Computed values

compound, space group, functional, result
MgSnN, C2/m, r2SCAN+rVV10, distance to the convex hull 129 meV per atom; cohesion energy 3.82 eV/atom; N(EF) 0.17 per eV per atom; γ_band 1.23 mJ/(mol K²); D_calc 4.84 g/cc; energy of formation including the spin-orbit interaction -0.455 eV/atom
CaRuIr₂Ga₄, "R-3m, no. 166", r2SCAN, distance to the convex hull 49 meV per atom; cohesion energy 4.78 eV/atom; N(EF) 0.36 per eV per atom; γ_band 6.88 mJ/(mol K²); D_calc 9.98 g/cc; energy of formation including the spin-orbit interaction -0.519 eV/atom
Sr₃CoON₂, "P4/mmm, no. 123", r2SCAN, vibrational entropy at 50 K 14.7 J/(mol K); vibrational entropy at 100 K 58.1 J/(mol K); vibrational entropy at 200 K 136.5 J/(mol K); vibrational entropy at 298 K 193.9 J/(mol K); vibrational entropy at 600 K 306.6 J/(mol K); vibrational entropy at 1000 K 393.4 J/(mol K)
SrTb₂S₄, "Pnma, no. 62", r2SCAN, vibrational entropy at 50 K 25.9 J/(mol K); vibrational entropy at 100 K 80.5 J/(mol K); vibrational entropy at 200 K 171.5 J/(mol K); vibrational entropy at 298 K 234.5 J/(mol K); vibrational entropy at 600 K 352.1 J/(mol K); vibrational entropy at 1000 K 440.3 J/(mol K)